DFT results

Task: estimate the r2SCAN result for LaNi9Si2 [I4_1/amd].
Answer: 5d orbital population per La atom (occupied states) 2.4, centre of gravity of the occupied La 5d states with respect to the Fermi energy -2.90 eV, 4f orbital population per La atom (occupied states) 0.2, centre of gravity of the occupied La 4f states with respect to the Fermi energy -1.87 eV, 3d orbital population per Ni atom (occupied states) 8.9 and centre of gravity of the occupied Ni 3d states with respect to the Fermi energy -1.96 eV

Q: What does r2SCAN give for ZrFe4Rh [F-43m]?
A: The 4d orbital population per Zr atom (occupied states) is 3.2, the centre of gravity of the occupied Zr 4d states with respect to the Fermi energy is -2.56 eV, the 3d orbital population per Fe atom (occupied states) is 6.7, the centre of gravity of the occupied Fe 3d states with respect to the Fermi energy is -2.64 eV, the 4d orbital population per Rh atom (occupied states) is 8.3 and the centre of gravity of the occupied Rh 4d states with respect to the Fermi energy is -2.71 eV.

Task: estimate the r2SCAN result for CeNF [P4/nmm].
Answer: 2p orbital population per F atom (occupied states) 5.5 and DOS-weighted average of E − E_VBM over occupied F 2p states -5.07 eV

Q: What does r2SCAN+rVV10 give for C18H14HgN4S2 [P-1]?
A: The 1s orbital population per H atom (occupied states) is 0.7, the DOS-weighted average of E − E_VBM over occupied H 1s states is -6.88 eV, the 3p orbital population per S atom (occupied states) is 4.3 and the DOS-weighted average of E − E_VBM over occupied S 3p states is -2.46 eV.

Q: What does r2SCAN give for KNaGdNbO5 [P4/nmm]?
A: The 3p orbital population per K atom (occupied states) is 6.0, the DOS-weighted average of E − E_VBM over occupied K 3p states is -13.08 eV, the 5d orbital population per Gd atom (occupied states) is 1.1, the DOS-weighted average of E − E_VBM over occupied Gd 5d states is -3.02 eV, the 4f orbital population per Gd atom (occupied states) is 7.1 and the DOS-weighted average of E − E_VBM over occupied Gd 4f states is -2.73 eV.

Q: What does r2SCAN give for Ba2Ca3Ag4 [P2_1/c]?
A: The 5p orbital population per Ba atom (occupied states) is 6.0, the centre of gravity of the occupied Ba 5p states with respect to the Fermi energy is -14.33 eV, the 4d orbital population per Ag atom (occupied states) is 9.9 and the centre of gravity of the occupied Ag 4d states with respect to the Fermi energy is -5.03 eV.

Q: What does r2SCAN+rVV10 give for mitrofanovite Pt3Te4?
A: The 5d orbital population per Pt atom (occupied states) is 8.9, the centre of gravity of the occupied Pt 5d states with respect to the Fermi energy is -3.72 eV, the 5s orbital population per Te atom (occupied states) is 1.9, the centre of gravity of the occupied Te 5s states with respect to the Fermi energy is -11.83 eV, the 5p orbital population per Te atom (occupied states) is 4.1 and the centre of gravity of the occupied Te 5p states with respect to the Fermi energy is -3.74 eV.

Q: What does r2SCAN+rVV10 give for Ta2PtSe4S2 [C2/m]?
A: The 5d orbital population per Pt atom (occupied states) is 8.6, the centre of gravity of the occupied Pt 5d states with respect to the Fermi energy is -3.44 eV, the 5d orbital population per Ta atom (occupied states) is 3.7, the 4p orbital population per Se atom (occupied states) is 4.3, the centre of gravity of the occupied Se 4p states with respect to the Fermi energy is -3.22 eV and the 3p orbital population per S atom (occupied states) is 4.4.

Q: What does r2SCAN give for NaSn(AsO4)(CO3) [P2_1]?
A: The 4s orbital population per As atom (occupied states) is 0.5, the DOS-weighted average of E − E_VBM over occupied As 4s states is -9.28 eV, the 4p orbital population per As atom (occupied states) is 1.2, the DOS-weighted average of E − E_VBM over occupied As 4p states is -5.28 eV, the 2p orbital population per O atom (occupied states) is 4.9 and the DOS-weighted average of E − E_VBM over occupied O 2p states is -2.87 eV.

Task: estimate the r2SCAN result for Y3Pd4Si4 [Immm].
Answer: 4d orbital population per Y atom (occupied states) 2.1, centre of gravity of the occupied Y 4d states with respect to the Fermi energy -2.70 eV, 4d orbital population per Pd atom (occupied states) 9.2, centre of gravity of the occupied Pd 4d states with respect to the Fermi energy -3.76 eV, 3p orbital population per Si atom (occupied states) 3.0 and centre of gravity of the occupied Si 3p states with respect to the Fermi energy -3.07 eV

Task: estimate the r2SCAN+U result for Li3MnV(PO4)2F2 [P-1].
Answer: 2p orbital population per O atom (occupied states) 5.1, DOS-weighted average of E − E_VBM over occupied O 2p states -4.29 eV, 2p orbital population per F atom (occupied states) 5.7 and DOS-weighted average of E − E_VBM over occupied F 2p states -5.69 eV

Q: What does r2SCAN give for Hf6AuSn [Pm-3]?
A: The 5p orbital population per Sn atom (occupied states) is 3.0 and the centre of gravity of the occupied Sn 5p states with respect to the Fermi energy is -3.28 eV.